We ran r2SCAN on X1-lanthanum oxyorthosilicate (300 K) and found that its frequency below which heat is carried (50%) is 48 cm-1 and its frequency below which heat is carried (90%) is 145 cm-1.

We ran r2SCAN on Ag2ScAlO4 (space group P-3m1) (600 K) and found that its frequency below which heat is carried (50%) is 124 cm-1 and its frequency below which heat is carried (90%) is 332 cm-1.